DFT results

zinc-blende GaSb (F-43m) by HSE06+D3 -> magnetic moment per formula unit 0.00 μB
Pt2RuNi8 (No. 2) by r²SCAN -> magnetic moment per formula unit 8.64 μB
VCrMgO4 (No. 74) by r2SCAN+U -> magnetic moment per formula unit 1.00 μB
CuSiO3 (Cm) by PBEsol (remark: another spin order may be lower) -> magnetic moment per formula unit 0.70 μB
CoMnYGe2 (No. 22) by TM (remark: another spin order may be lower) -> magnetic moment per formula unit 3.48 μB
Mn5O8 (No. 12) by HSE06 -> magnetic moment per formula unit 0.00 μB
BiXeBr3 (No. 214) by r2SCAN+rVV10 -> magnetic moment per formula unit 0.00 μB
Cu2RbI3 (No. 62) by r2SCAN+rVV10 -> magnetic moment per formula unit 0.00 μB
B3Se4S (No. 14) by r2SCAN+rVV10 -> magnetic moment per formula unit 0.00 μB
Ir2HgS4 (No. 227) by r2SCAN+rVV10 -> magnetic moment per formula unit 0.00 μB
TiO2 (No. 12) by PBEsol -> magnetic moment per formula unit 0.00 μB
Mn2PdSSe2 (P3m1) by PBE (remark: another spin order may be lower) -> magnetic moment per formula unit 7.97 μB